Within LDA, ordered In0.5Ga0.5As0.5Sb0.5 (space group Pmm2) is found to have a conventional cell volume (4 atoms) of 110.9 Å³.
silver bismuth telluride (AgBiTe2) (space group P3m1) was studied in PBEsol, where its conventional cell volume (4 atoms) equals 127.2 Å³.
Ce7 Pt3 (space group P63mc) was studied in r2SCAN, where its conventional cell volume equals 569.8 Å³ and its number of atoms in the cell equals 20.
Within PET-MAD-S 1.6 (machine-learned potential), Al1 As1 Ga4 P4 (space group R3m) is found to have a conventional cell volume (hexagonal axes) of 623.6 Å³ and a number of formula units Z of 3.
Within SOGGA, Ag1 Br4 I2 Na2 Y1 (space group P1) is found to have a conventional cell volume (Z = 1) of 321.1 Å³.
Br6 Cs2 I3 Rb1 (space group C2/m) was studied in PET-OMat-S (machine-learned potential), where its conventional cell volume (24 atoms) equals 1036 Å³.
Within r2SCAN, As1 C2 Mn4 Zn1 (space group P-6m2) is found to have a conventional cell volume (Z = 1) of 90.80 Å³.
cobalt monosulfide (CoS) (space group P42/mmc) was studied in r2SCAN, where its conventional cell volume equals 58.89 Å³ and its number of atoms in the cell equals 4.